{"formula": "TaNbO₅", "sg": "P2₁/m", "xc": "GGA-PBEsol", "cell parameter a [angstrom]": 3.900, "lattice constant b [angstrom]": 3.832, "lattice parameter c [angstrom]": 12.96, "ρ_calc [g/cm³]": 6.069, "mean nearest-neighbor separation [angstrom]": 1.889, "β (conventional cell) [°]": 90.11}